Computed values

[GGA-PBEsol] YGe2TaO8 (I-4): unit cell volume (24 atoms) = 252.4 Å³
[r2SCAN+U] SrZnNiO₃ (Pmmn, orthorhombic): unit cell volume = 145.1 Å³, number of formula units Z = 2
[PET-OMat-S+D3(BJ) (machine-learned potential)] Al₂InGaTe₂SeS (Cm, monoclinic): conventional cell volume (16 atoms) = 452.5 Å³
[GGA-PBEsol] BaPbTi₂O₆ (P4/mmm, tetragonal): unit cell volume (10 atoms) = 123.5 Å³
[HSE] Cs2CdTiO4 (I-4): unit cell volume = 329.0 Å³, number of formula units Z = 2
[BEEF-vdW] TaW₇ (Im-3m, cubic): volume of the conventional unit cell = 261.6 Å³, number of formula units Z = 2
[r2SCAN+rVV10] NaSrGdCl₆ (P3, trigonal): volume of the conventional unit cell = 208.9 Å³, number of atoms in the cell = 9, volume per atom = 23.21 Å³
[r²SCAN] Fe₃Pt₄Ag (P4/mmm, tetragonal): unit cell volume (8 atoms) = 115.8 Å³
[SCAN] BaCaTe₂ (R3m, rhombohedral): volume of the conventional unit cell (hexagonal axes) = 454.9 Å³, number of formula units Z = 3
[r²SCAN] Cs₂NiPu₃O₁₂ (R-3m, rhombohedral): volume of the unit cell (hexagonal axes) = 910.4 Å³, number of atoms in the cell = 54
[r²SCAN] Zn₆S₃Se₂Te (R3m, rhombohedral): unit-cell volume (hexagonal axes) = 792.9 Å³, number of atoms in the cell = 36
[GGA-PBEsol] CsKNiCl₅ (Imm2, orthorhombic): unit-cell volume = 467.3 Å³, number of atoms in the cell = 16
[r2SCAN+D4] YCl₃ (R-3, rhombohedral): unit cell volume (hexagonal axes, 24 atoms) = 737.5 Å³
[r²SCAN] LuRu₂Ge₂ (I4/mmm, tetragonal): unit cell volume = 172.5 Å³, number of formula units Z = 2, volume per atom = 17.25 Å³
[r²SCAN] AlIn₂GaP₃Sb (Pm, monoclinic): unit-cell volume = 200.7 Å³, number of atoms in the cell = 8, volume per atom = 25.08 Å³
[GGA-PBEsol] Li2AgSn (F-43m): conventional cell volume = 275.2 Å³, number of atoms in the cell = 16